Simulation summary

1. BaSr3S4 in P4/mmm: r2SCAN+rVV10 elastic constant (C11) 92.6 GPa, elastic constant (C12) 44.6 GPa, elastic constant (C13) 18.0 GPa, elastic constant (C33) 120 GPa, elastic constant (C44) 24.3 GPa, elastic constant (C66) 50.5 GPa